With r2SCAN+rVV10, we obtain for BaMnSe4Sn (space group Fdd2) a mean Bader charge (Ba) of 1.50 e, a mean Bader charge (Mn) of 1.12 e, a mean Bader charge (Sn) of 1.28 e and a mean Bader charge (Se) of -0.97 e.
Calculations on B3Nb2 (space group Cmcm) (T = 600 K) with DFT (r2SCAN) yield a frequency below which heat is carried (50%) of 143 cm-1 and a frequency below which heat is carried (90%) of 212 cm-1.
With r2SCAN+U+rVV10, we obtain for Br5NiRb2 (space group I4mm) an elastic constant (C11) of 24.0 GPa, an elastic constant (C12) of 13.1 GPa, an elastic constant (C13) of 14.7 GPa, an elastic constant (C33) of 19.3 GPa, an elastic constant (C44) of 6.5 GPa and an elastic constant (C66) of 7.7 GPa.
With DFT (r2SCAN), we obtain for Mg2PtSi2 (space group C2/m) an interband ε2 (3 eV) of 18 and an interband ε2 (5 eV) of 7.4.
With DFT (r2SCAN), we obtain for AlNi6Si (space group P4/mmm) a formation energy of -0.43 eV per atom.
Calculations on the Zr(Y)–F(O) pair in C-type O3Y2 with DFT (r2SCAN) yield a binding energy (positive if they attract) (F_O(+1) + Zr_Y(+1) → F_O–Zr_Y(+2)) of -0.40 eV, a binding energy (positive if they attract) (F_O(0) + Zr_Y(+1) → F_O–Zr_Y(+1)) of 0.15 eV, a binding energy (positive if they attract) (F_O(-1) + Zr_Y(+1) → F_O–Zr_Y(0)) of 0.52 eV, a binding energy (positive if they attract) (F_O(-1) + Zr_Y(0) → F_O–Zr_Y(-1)) of 0.33 eV and a binding energy (positive if they attract) (F_O(-1) + Zr_Y(-1) → F_O–Zr_Y(-2)) of 0.14 eV.
Calculations on AtK4O6 (space group R-3c) with DFT (r2SCAN) yield a states at the Fermi level per eV per atom of its element (At 6p) of 0.001 and a states at the Fermi level per eV per atom of its element (O 2p) of 0.99.
With DFT (r2SCAN), we obtain for GaLa3NiS7 (space group P63) (T = 300 K) a lattice thermal conductivity of 1.8 W/(m K), an isotopically pure lattice thermal conductivity of 1.8 W/(m K), a lattice thermal conductivity in 100 nm grains of 1.2 W/(m K), a lattice thermal diffusivity of 1.1 mm²/s, an isochoric heat capacity of 1.68 MJ/(m³ K) and a heat capacity weighted anharmonic linewidth percent of frequency of 2.4.
Calculations on F6InPd (space group P-1) (+1.2% [100] uniaxial strain) with DFT (r2SCAN) (remark: doubtful: the average over energy may be far from the value at the Fermi level itself, and can even change the other way) yield a density of states within about 0.2 eV of the Fermi level of 0.586 states/eV per atom.
Calculations on Ca2Rh4ZnSn3 (space group P-4m2) with DFT (r2SCAN) yield a permittivity at 633 nm (ε1) of -6.6 and a permittivity at 633 nm (ε2) of 16.
With r2SCAN+rVV10, we obtain for OSb2Sr3 (space group Cmcm) an elongation of the equilibrium shape of 1.03, a flatness of the equilibrium shape of 1.24, a share of the equilibrium shape on its main form of face of 24 %, a mean surface energy of the equilibrium shape of 0.677 J/m², a formation energy of a 5 nm particle of -1.561 eV per atom and a sphericity of the equilibrium shape of 0.95.
With r2SCAN+U+rVV10, we obtain for MnSbF2 (space group R-3m) a nearest neighbours (Mn–F) of 2.11 Å and a nearest neighbours (Sb–Sb) of 3.22 Å.
Calculations on a F(S) center in GeS (space group P21/m) (at the allowed chemical potentials that minimize its formation energy) with r2SCAN+rVV10 with HSE06 band edges (remark: The perfect crystal gains by a distortion that a defect or a carrier set off in another calculation, so it is probably unstable at 0 K, and these numbers are for the undistorted form) yield a formation energy with Fermi level in mid gap of 1.07 eV.
Calculations on SSe3TaTl3 (space group R3m) with r2SCAN+rVV10 shifted to the HSE06 gap yield a refractive index at 589 nm (across c) of 3.03 and a refractive index at 589 nm (along c) of 3.04.
With r2SCAN shifted to the HSE06 gap, we obtain for LiS4ScZr (space group Imma) a calculated onset above band gap of 0.16 eV, an onset of direct absorption at 10 per μm of 2.92 eV, a direct absorption at 589 nm of 0.97 per μm and an efficiency of an ideal solar cell 0.5 μm thick by direct absorption of 18.7 %.
Calculations on Ti2NbZn2 (space group P-1) with DFT (r2SCAN) yield a resistivity times mean free path along worst axis of 22.8 ×10⁻¹⁶ Ω m².